First-principles data

SrCaRuTaO$_{6}$ (No. 216); DFT (LDA); net moment per formula unit 0.41 μB
GeSi (No. 164); DFT-r2SCAN; net moment per formula unit 0.00 μB